{"formula": "Na₄SiO₄", "sg": "P1̄, #2", "xc": "DFT (r2SCAN)", "maximum phonon wavenumber [cm^-1]": 976, "highest LO phonon frequency at Γ [cm^-1]": 976, "mean vibrational frequency [cm^-1]": 355, "TD derived from the average phonon frequency [K]": 680, "width of the widest forbidden frequency range between phonon bands [cm^-1]": 256, "zero-point energy correction [meV per atom]": 65.9}
{"formula": "Sc2Ni3Al5", "sg": "Cmc21", "xc": "DFT (r2SCAN)", "L*": 79, "a* (CIELAB colour)": -2, "b*": 3, "C*ab": 3}
{"formula": "Rb₂SrUTe₄", "sg": "P2/m, #10", "xc": "r2SCAN+rVV10", "average volume of rubidium atoms by Bader partitioning [Å3]": 30.4, "average volume of strontium atoms by Bader partitioning [Å3]": 20.5, "average volume of uranium atoms by Bader partitioning [Å3]": 23.6, "average volume of tellurium atoms by Bader partitioning [Å3]": 53.0}
{"formula": "Fe₃Pt₄Cu", "sg": "P4/mmm, #123", "xc": "r2SCAN+DMFT at 600 K with a fixed double counting, paramagnetic", "DMFT spectral gap in the paramagnetic state [eV]": 0.0, "instantaneous on-site magnetic moment m_inst (DMFT) [μ_B]": 2.793, "long-time μ_loc (DMFT) [μ_B]": 2.54}
{"formula": "RbWO2F3", "sg": "Imma", "xc": "DFT (r2SCAN)", "E above hull [meV per atom]": 12, "cohesive energy of the solid [eV/atom]": 5.22, "density ρ [g cm⁻³]": 4.98, "energy of formation including the spin-orbit interaction [eV/atom]": -2.780}
{"formula": "Ge₂SiSe₆", "sg": "C2/c, #15", "xc": "r2SCAN+rVV10", "∂Eg/∂p [meV/GPa]": 5.8, "calculated band gap volume deformation potential [eV]": -0.13, "calculated logarithmic volume derivative of the minimum direct bandgap [eV]": -0.13, "bulk modulus of elasticity [GPa]": 22.3}
{"formula": "Ta₅Al₃", "sg": "C2/m, #12", "xc": "DFT (r2SCAN)", "mean imaginary dielectric constant ε₂ due to interband transitions at wavelengths of 800 to 2500 nm": 39}
{"formula": "WCl₆", "sg": "P3̄m1, #164", "xc": "DFT (r2SCAN)", "r2SCAN Eg w/o SOC [eV]": 1.67}
{"formula": "Ga₃BAs₄", "sg": "I4̄2m, #121", "xc": "DFT (r2SCAN)", "bulk modulus K [GPa]": 85}
{"formula": "CaCuScTe₂Se", "sg": "Cmcm, #63", "xc": "HSE06+SOC", "undoped thermopower S at 600 K with relaxation time inversely proportional to the DOS [uV/K]": 187, "undoped thermopower S at 900 K with relaxation time inversely proportional to the DOS [uV/K]": 72}
{"formula": "NH₄CsF₂", "sg": "Pnma, #62", "xc": "DFT (r2SCAN)", "maximum phonon wavenumber [cm^-1]": 3269, "highest LO phonon frequency at Γ [cm^-1]": 3269, "mean vibrational frequency [cm^-1]": 987, "TD derived from the average phonon frequency [K]": 1893, "width of the widest forbidden frequency range between phonon bands [cm^-1]": 1022, "zero-point energy correction [meV per atom]": 183.5}
{"formula": "Co3Ni2Rh2", "sg": "C2/m", "xc": "DFT (r2SCAN)", "per-atom electron population of the occupied Co(3d) states": 7.7, "mean energy of the filled cobalt 3d states measured from the Fermi level [eV]": -2.96, "per-atom electron population of the occupied Ni(3d) states": 8.8, "mean energy of the filled nickel 3d states measured from the Fermi level [eV]": -2.34, "per-atom electron population of the occupied Rh(4d) states": 8.3, "mean energy of the filled rhodium 4d states measured from the Fermi level [eV]": -3.10}
{"formula": "La₂PtAg₃", "sg": "Pmm2, #25", "xc": "DFT (r2SCAN)", "per-atom electron population of the occupied La(5d) states": 2.2, "mean energy of the filled lanthanum 5d states measured from the Fermi level [eV]": -2.40, "per-atom electron population of the occupied La(4f) states": 0.2, "mean energy of the filled lanthanum 4f states measured from the Fermi level [eV]": -2.17, "per-atom electron population of the occupied Pt(5d) states": 9.0, "mean energy of the filled platinum 5d states measured from the Fermi level [eV]": -3.01}
{"formula": "Hg₃SnTe₂F₆", "sg": "C2/m, #12", "xc": "r2SCAN+rVV10", "E above hull [meV per atom]": 0.0, "cohesive energy of the solid [eV/atom]": 3.07, "density ρ [g cm⁻³]": 7.48, "energy of formation including the spin-orbit interaction [eV/atom]": -1.725}
{"formula": "Nb₄Pt₅Sn₅", "sg": "P1, #1", "case": "Zn on the Pt site (7-fold site), 1 in 10", "xc": "DFT (LDA)", "remark": "doubtful: the moment doesn't fit the electron count, so bands are partly filled on this k-mesh", "net spin magnetization integrated over the cell [μ_B]": 0.547, "maximum atom-resolved spin moment [μ_B]": 0.131}
{"formula": "MgCoSnO₄", "sg": "Imma, #74", "xc": "hybrid DFT (HSE06)", "optical dielectric constant": 3.50, "optical refractive index": 1.87, "double refraction": 0.073, "normal-incidence reflectance below the band gap": 0.092, "electronic dipole polarizability [Å³ per formula unit]": 8.87}
{"formula": "CuHf₄Se₄S₄", "sg": "F4̄3m, #216", "xc": "DFT (r2SCAN)", "ΔEf [eV/atom]": -1.50}
{"formula": "Ni₄N", "sg": "Pm3̄m, #221", "case": "+2.4% biaxial strain in the (001) plane, other dimensions held", "xc": "DFT (r2SCAN)", "lowest ω_opt(Γ) (< 0 if imaginary) [cm^-1]": 137.6}
{"formula": "BaCuTiS₃", "sg": "Cmcm, #63", "xc": "DFT (r2SCAN)", "mass-specific isochoric heat capacity at 298 K [J g⁻¹ K⁻¹]": 0.401}
{"formula": "(As₂)(S₆)₂(As₄O₆)₂", "sg": "R3̄m, #166", "xc": "HSE06+D3", "volume [Å³ per atom]": 20.4}
{"formula": "MnGe₂Se₄", "sg": "C2/m, #12", "xc": "r2SCAN+rVV10", "ΔEf [eV/atom]": -0.44}
{"formula": "Ba2Ga4SnGe3", "sg": "P-4m2", "case": "119Sn Mössbauer spectrum", "xc": "DFT (r2SCAN)", "δIS (Sn, rel. to CaSnO₃ or SnO₂) [mm/s]": 2.32, "electric quadrupole splitting at the tin nucleus [mm/s]": 1.44, "electric field gradient Vzz at Sn [×10²¹ V/m²]": -17.3, "(Vxx − Vyy)/Vzz at the Sn site": 0.00}
{"formula": "Gd₃InO₆", "sg": "R3̄, #148", "xc": "DFT (r2SCAN)", "valence-band hole effective mass within the ab plane [m_0]": 3.8, "mh* (∥ c) [m_0]": 5.7}
{"formula": "SrCaLa₂S₄", "sg": "P2/m, #10", "xc": "r2SCAN+rVV10", "λ at the reflectance dip [nm]": 650, "reflectance at the dip [%]": 8}
{"formula": "MgPdTeO₆", "sg": "P3̄1c, #163", "case": "negative charge carriers (e⁻)", "xc": "HSE06+SOC", "Seebeck coefficient α for a doping density of 1e+18/cm³ at 600 K [uV/K]": -805, "Seebeck coefficient α for a doping density of 1e+19/cm³ at 600 K [uV/K]": -607, "Seebeck coefficient α for a doping density of 1e+20/cm³ at 600 K [uV/K]": -409, "Seebeck coefficient α for a doping density of 1e+21/cm³ at 600 K [uV/K]": -214}
{"formula": "K6Au2HgO", "sg": "C2/m", "xc": "DFT (r2SCAN)", "average volume of potassium atoms by Bader partitioning [Å3]": 26.6, "average volume of gold atoms by Bader partitioning [Å3]": 53.0, "average volume of mercury atoms by Bader partitioning [Å3]": 48.4, "average volume of oxygen atoms by Bader partitioning [Å3]": 25.8}
{"formula": "KSbSe₂", "sg": "P1̄, #2", "xc": "r2SCAN+rVV10", "barycentre of the filled part of the Se 4p band referenced to the valence band edge Ev [eV]": -1.72}
{"formula": "Sc6Ga2N", "sg": "Fm-3m", "case": "Hg substituting for Ga, 1 in 8", "xc": "OFR2", "remark": "doubtful: it includes the strain energy of another functional's geometry", "substitution energy [eV]": 0.09}
{"formula": "BaLa₂ZnS₅ (112)", "sg": "I4/mcm, #140", "case": "terminated by a half-occupied layer of Zn₂S₂, with S beneath", "xc": "DFT (r2SCAN)", "surface energy γ [J/m^2]": 0.62}
{"formula": "Bi2Cu5B4O14", "sg": "P-1", "xc": "DFT (r2SCAN)", "modulus of rigidity [GPa]": 32.8, "Young's modulus [GPa]": 84.1, "Poisson's ratio σ": 0.28, "density ρ [g cm⁻³]": 5.58, "bulk modulus of elasticity [GPa]": 54.3, "universal anisotropy": 3.4}
{"formula": "ThSe₃", "sg": "P2₁/m, #11", "xc": "r2SCAN+rVV10", "ΔEf [eV/atom]": -1.57}
{"formula": "Zr₃Pd₂Pt", "sg": "P2₁/m, #11", "xc": "DFT (r2SCAN)", "volume [Å³ per atom]": 19.0}